Calculated properties

intermetallic Ca5Pb3 (No. 193) by DFT-r2SCAN → energy above hull (E_hull) 25 meV per atom, atomisation energy per atom 3.04 eV atom⁻¹, electronic DOS g(E_F) 0.73 per eV per atom, γ_bare 13.76 mJ/(mol K²), crystal density 5.15 g/cc, energy of formation including the spin-orbit interaction -0.712 eV atom⁻¹
intermetallic Mn4Co5Zn (No. 123) by DFT-r2SCAN → energy above hull (E_hull) 97 meV per atom, atomisation energy per atom 3.87 eV atom⁻¹, electronic DOS g(E_F) 0.76 per eV per atom, γ_bare 18.0 mJ/(mol K²), crystal density 8.37 g/cc
HfZr3Sb2P2 (P3m1) by DFT-r2SCAN → energy above hull (E_hull) 0.0 meV per atom, atomisation energy per atom 5.66 eV atom⁻¹, electronic DOS g(E_F) 0.24 per eV per atom, γ_bare 4.48 mJ/(mol K²), crystal density 7.45 g/cc, energy of formation including the spin-orbit interaction -1.245 eV atom⁻¹
intermetallic TaCoAu2 (No. 99) by DFT-r2SCAN → energy above hull (E_hull) 89 meV per atom, atomisation energy per atom 4.90 eV atom⁻¹, electronic DOS g(E_F) 0.59 per eV per atom, γ_bare 5.56 mJ/(mol K²), crystal density 16.45 g/cc, energy of formation including the spin-orbit interaction -0.034 eV atom⁻¹